We ran r²SCAN on BaB₅C₂N₂H₃ (Cm) and found that its volume of the conventional unit cell (26 atoms) is 262.3 Å³.
When cubic BZO is calculated with LDA, the conventional cell volume (5 atoms) is 72.03 Å³.